First-principles data

PBEsol+DMFT gives Hf$_{2}$Nb$_{2}$Se$_{3}$STe$_{4}$ (P1) an electronic specific heat coefficient C$_{el}$/T of 17.74 mJ/(mol K²).